{"formula": "La4Cd3Tl", "sg": "R-3m", "xc": "DFT (r2SCAN)", "magnitude of the La spin magnetic moment with spin-orbit coupling [Bohr magnetons]": 0.22, "total spin magnetic moment with spin-orbit coupling [μB per formula unit]": 2.06}
{"formula": "Na2CaPuBr8", "sg": "P2/m", "xc": "r2SCAN+rVV10", "magnitude of the Pu spin magnetic moment with spin-orbit coupling [Bohr magnetons]": 3.83, "total spin magnetic moment with spin-orbit coupling [μB per formula unit]": 3.86}
{"formula": "U3TiGe5", "sg": "P63/mcm", "xc": "DFT (r2SCAN)", "magnitude of the U spin magnetic moment with spin-orbit coupling [Bohr magnetons]": 1.85, "magnitude of the Ti spin magnetic moment with spin-orbit coupling [Bohr magnetons]": 0.17, "total spin magnetic moment with spin-orbit coupling [μB per formula unit]": 1.87}
{"formula": "NaTiVTe4", "sg": "P1", "xc": "r2SCAN+rVV10", "magnitude of the Ti spin magnetic moment with spin-orbit coupling [Bohr magnetons]": 0.27, "magnitude of the V spin magnetic moment with spin-orbit coupling [Bohr magnetons]": 2.04, "total spin magnetic moment with spin-orbit coupling [μB per formula unit]": 2.29}
{"formula": "TiTa4Fe5", "sg": "P4/mmm", "xc": "DFT (r2SCAN)", "magnitude of the Ti spin magnetic moment with spin-orbit coupling [Bohr magnetons]": 0.68, "magnitude of the Ta spin magnetic moment with spin-orbit coupling [Bohr magnetons]": 0.32, "magnitude of the Fe spin magnetic moment with spin-orbit coupling [Bohr magnetons]": 1.54, "total spin magnetic moment with spin-orbit coupling [μB per formula unit]": 4.09}
{"formula": "CrNpOS2", "sg": "C2/m", "xc": "DFT (r2SCAN)", "magnitude of the Np spin magnetic moment with spin-orbit coupling [Bohr magnetons]": 3.12, "total spin magnetic moment with spin-orbit coupling [μB per formula unit]": 3.87}
{"formula": "CuICl", "sg": "P-1", "xc": "r2SCAN+rVV10", "magnitude of the Cu spin magnetic moment with spin-orbit coupling [Bohr magnetons]": 0.42, "magnitude of the I spin magnetic moment with spin-orbit coupling [Bohr magnetons]": 0.18}
{"formula": "YbYAl6(BO3)8", "sg": "R32", "xc": "DFT (r2SCAN)", "magnitude of the Yb spin magnetic moment with spin-orbit coupling [Bohr magnetons]": 0.86, "total spin magnetic moment with spin-orbit coupling [μB per formula unit]": 0.91}
{"formula": "EuAu", "sg": "Pnma", "xc": "DFT (r2SCAN)", "magnitude of the Eu spin magnetic moment with spin-orbit coupling [Bohr magnetons]": 6.81, "total spin magnetic moment with spin-orbit coupling [μB per formula unit]": 7.15}
{"formula": "Ra2YMoO6", "sg": "Immm", "xc": "r2SCAN+U", "magnitude of the Mo spin magnetic moment with spin-orbit coupling [Bohr magnetons]": 0.54}
{"formula": "Ba2YWO6", "sg": "C2/m", "xc": "r2SCAN+U", "magnitude of the W spin magnetic moment with spin-orbit coupling [Bohr magnetons]": 0.40}
{"formula": "Ni5IrZn4", "sg": "P4/mmm", "xc": "DFT (r2SCAN)", "magnitude of the Ir spin magnetic moment with spin-orbit coupling [Bohr magnetons]": 0.56, "total spin magnetic moment with spin-orbit coupling [μB per formula unit]": 1.35}
{"formula": "NpPu2As2N2", "sg": "C2/m", "xc": "DFT (r2SCAN)", "magnitude of the Np spin magnetic moment with spin-orbit coupling [Bohr magnetons]": 1.59, "magnitude of the Pu spin magnetic moment with spin-orbit coupling [Bohr magnetons]": 3.98, "magnitude of the As spin magnetic moment with spin-orbit coupling [Bohr magnetons]": 0.17, "magnitude of the N spin magnetic moment with spin-orbit coupling [Bohr magnetons]": 0.16, "total spin magnetic moment with spin-orbit coupling [μB per formula unit]": 10.58}
{"formula": "CrSnS3", "sg": "P21/m", "xc": "r2SCAN+rVV10", "magnitude of the Cr spin magnetic moment with spin-orbit coupling [Bohr magnetons]": 2.80}
{"formula": "Rb2NpZrO6", "sg": "Fm-3m", "xc": "DFT (r2SCAN)", "magnitude of the Np spin magnetic moment with spin-orbit coupling [Bohr magnetons]": 0.96}
{"formula": "AgNpBr4", "sg": "P2/m", "xc": "r2SCAN+rVV10", "magnitude of the Np spin magnetic moment with spin-orbit coupling [Bohr magnetons]": 3.61, "total spin magnetic moment with spin-orbit coupling [μB per formula unit]": 3.88}
{"formula": "Ti3TaCo2", "sg": "P4/mmm", "xc": "DFT (r2SCAN)", "magnitude of the Co spin magnetic moment with spin-orbit coupling [Bohr magnetons]": 1.39, "total spin magnetic moment with spin-orbit coupling [μB per formula unit]": 1.70}
{"formula": "Fr3MoF6", "sg": "Fm-3m", "xc": "r2SCAN+U", "magnitude of the Mo spin magnetic moment with spin-orbit coupling [Bohr magnetons]": 1.75, "total spin magnetic moment with spin-orbit coupling [μB per formula unit]": 3.00}
{"formula": "Zr2CoIr2CuAl2", "sg": "P-4m2", "xc": "DFT (r2SCAN)", "magnitude of the Co spin magnetic moment with spin-orbit coupling [Bohr magnetons]": 1.58}
{"formula": "Li2ScPuS4", "sg": "P2/m", "xc": "DFT (r2SCAN)", "magnitude of the Pu spin magnetic moment with spin-orbit coupling [Bohr magnetons]": 4.46, "total spin magnetic moment with spin-orbit coupling [μB per formula unit]": 4.84}
{"formula": "TlMnTiTe3", "sg": "P21/m", "xc": "r2SCAN+rVV10", "magnitude of the Mn spin magnetic moment with spin-orbit coupling [Bohr magnetons]": 4.06, "magnitude of the Ti spin magnetic moment with spin-orbit coupling [Bohr magnetons]": 0.84}
{"formula": "Ni6PtCu2", "sg": "C2/m", "xc": "DFT (r2SCAN)", "magnitude of the Ni spin magnetic moment with spin-orbit coupling [Bohr magnetons]": 0.73, "magnitude of the Pt spin magnetic moment with spin-orbit coupling [Bohr magnetons]": 0.24, "total spin magnetic moment with spin-orbit coupling [μB per formula unit]": 4.25}
{"formula": "MgNiIr2", "sg": "C2/m", "xc": "DFT (r2SCAN)", "magnitude of the Ni spin magnetic moment with spin-orbit coupling [Bohr magnetons]": 0.71, "magnitude of the Ir spin magnetic moment with spin-orbit coupling [Bohr magnetons]": 0.20, "total spin magnetic moment with spin-orbit coupling [μB per formula unit]": 1.05}
{"formula": "MnPtZn2", "sg": "I4/mmm", "xc": "DFT (r2SCAN)", "magnitude of the Mn spin magnetic moment with spin-orbit coupling [Bohr magnetons]": 3.97}
{"formula": "Tl2PuF6", "sg": "P4_2/mnm", "xc": "DFT (r2SCAN)", "magnitude of the Pu spin magnetic moment with spin-orbit coupling [Bohr magnetons]": 3.35, "total spin magnetic moment with spin-orbit coupling [μB per formula unit]": 3.84}
{"formula": "Ta2MnCo3", "sg": "R-3m", "xc": "DFT (r2SCAN)", "magnitude of the Ta spin magnetic moment with spin-orbit coupling [Bohr magnetons]": 0.34, "magnitude of the Mn spin magnetic moment with spin-orbit coupling [Bohr magnetons]": 2.52, "magnitude of the Co spin magnetic moment with spin-orbit coupling [Bohr magnetons]": 0.78, "total spin magnetic moment with spin-orbit coupling [μB per formula unit]": 3.77}
{"formula": "Tl3NpBr7", "sg": "Cm", "xc": "r2SCAN+rVV10", "magnitude of the Np spin magnetic moment with spin-orbit coupling [Bohr magnetons]": 2.83, "total spin magnetic moment with spin-orbit coupling [μB per formula unit]": 2.88}
{"formula": "fluorite-type neptunium dihydride", "xc": "DFT (r2SCAN)", "magnitude of the Np spin magnetic moment with spin-orbit coupling [Bohr magnetons]": 3.07}
{"formula": "Na2BiCrF8", "sg": "Cmmm", "xc": "r2SCAN+U", "magnitude of the Cr spin magnetic moment with spin-orbit coupling [Bohr magnetons]": 2.38, "total spin magnetic moment with spin-orbit coupling [μB per formula unit]": 3.00}
{"formula": "Mn4Ni4Pt5", "sg": "I4/m", "xc": "DFT (r2SCAN)", "magnitude of the Mn spin magnetic moment with spin-orbit coupling [Bohr magnetons]": 3.87, "magnitude of the Ni spin magnetic moment with spin-orbit coupling [Bohr magnetons]": 0.68}
{"formula": "Rb2CaUTe4", "sg": "P2/m", "xc": "r2SCAN+rVV10", "magnitude of the U spin magnetic moment with spin-orbit coupling [Bohr magnetons]": 2.01}
{"formula": "FeInUS3", "sg": "Cmcm", "xc": "DFT (r2SCAN)", "magnitude of the Fe spin magnetic moment with spin-orbit coupling [Bohr magnetons]": 3.01, "magnitude of the U spin magnetic moment with spin-orbit coupling [Bohr magnetons]": 1.92, "total spin magnetic moment with spin-orbit coupling [μB per formula unit]": 1.10}